Calculated properties

| compound | symmetry | case | theory | remark | result |
|---|---|---|---|---|---|
| amorphous In2O3 | - | interstitial Ni, mean over sites, Fermi level at the valence band's top, against fcc Ni | DFT-r2SCAN | the same calculation in HSE06 failed its lab check; a learned potential made the glass; only 2 of 6 sites gave a value | formation energy of the defect with charge +1 -0.99 eV |
| lithium-intercalated graphite (LiC<sub>6</sub>) | - | - | DFT-r2SCAN | - | V/N 8.4 Å^3/atom |
| Ta<sub>6</sub>MoFe<sub>5</sub> | Cmmm, No. 65 | - | DFT-r2SCAN | - | intraband plasma frequency 3.50 eV; Fermi-surface rms average of v<sub>F</sub> 3.20 ×10⁵ m/s; product of resistivity and mean free path 14.1 ×10⁻¹⁶ Ω m²; lowest plasma frequency ω<sub>p</sub> 3.16 eV; ω<sub>p</sub>,max 3.76 eV; resistivity × MFP along the best axis 12.6 ×10⁻¹⁶ Ω m² |
| R3m GeTe(11-20) on I-42d CuInTe2(001) | - | - | r2SCAN+rVV10 | - | interface separation energy 0.48 J/m2; shortest distance across the interface 2.70 angstrom; interface dipole Δ -0.54 eV |
| InGa<sub>5</sub>As<sub>6</sub> | P3m1, No. 156 | lattice parameters set to InGa<sub>5</sub>P<sub>6</sub> values | B3LYP | - | calculated band gap E<sub>g</sub> 1.69 eV |
| MgHfPdCu | F-43m, No. 216 | - | DFT-r2SCAN | - | d<sub>NN</sub>(Hf–Pd) 2.77 angstrom; d<sub>NN</sub>(Mg–Cu) 2.77 angstrom; d<sub>NN</sub>(Mg–Pd) 2.77 angstrom |
| RhNiAgIn<sub>3</sub> | Amm2, No. 38 | - | BEEF-vdW | - | ΔH<sub>f</sub> -0.11 eV per atom |
| AuCrO<sub>4</sub> | P2<sub>1</sub>/m, No. 11 | - | r2SCAN+U shifted to the HSE06 gap | - | high-frequency dielectric constant 18.3; birefringence in the long-wavelength limit 4.035; double refraction for 589 nm light 2.996; threshold energy for direct absorption of 1 per micrometer 1.13 eV; calculated absorption edge offset above E<sub>g</sub> 0.02 eV |